DFT results

Task: estimate the r2SCAN shifted to the HSE06 gap result for MgOsO4 [Cmmm].
Answer: zero-frequency electronic refractive index 2.57, high-frequency dielectric constant ε_∞ 6.59, real refractive index (589 nm) 2.48, birefringence Δn at long wavelengths 0.662, birefringence at 589 nm 0.720 and direct absorption onset at α = 1 μm⁻¹ 1.72 eV

Task: estimate the r2SCAN+rVV10 shifted to the HSE06 gap result for Eu2SeI2 [R-3m].
Answer: zero-frequency electronic refractive index 2.31, high-frequency dielectric constant ε_∞ 5.32, real refractive index (589 nm) 2.60, birefringence Δn at long wavelengths 0.220, birefringence at 589 nm 0.112 and direct absorption onset at α = 1 μm⁻¹ 1.97 eV

Q: What does r2SCAN+rVV10 shifted to the HSE06 gap give for Ba2P2Se6 [R-3]?
A: The zero-frequency electronic refractive index is 2.53, the high-frequency dielectric constant ε_∞ is 6.39, the real refractive index (589 nm) is 2.74, the birefringence Δn at long wavelengths is 0.301, the birefringence at 589 nm is 0.391 and the direct absorption onset at α = 1 μm⁻¹ is 2.49 eV.

Q: What does r2SCAN+rVV10 shifted to the HSE06 gap give for C12H15NO5 [P21]?
A: The zero-frequency electronic refractive index is 1.72, the high-frequency dielectric constant ε_∞ is 2.96, the real refractive index (589 nm) is 1.77, the birefringence Δn at long wavelengths is 0.314, the birefringence at 589 nm is 0.391 and the Abbe's number is 19.